First-principles data

| Crystal | Symmetry | Functional | Lowest ω_opt(Γ) (< 0 if imaginary) [cm-1] | Directionally averaged lattice thermal conductivity κL at room temperature [W/m-K] | Phonon thermal conductivity κph in the plane normal to c at room temperature [W/m-K] | Lattice thermal conductivity in the c direction at room temperature [W/m-K] | Isotopically pure lattice thermal conductivity κ_pure at room temperature, averaged over x, y and z [W/m-K] |
|---|---|---|---|---|---|---|---|
| Au1 P1 Sr2 | #160 | PET-OMAD-S (machine-learned potential) | 62.48 | 1.026 | 1.036 | 1.007 | 1.027 |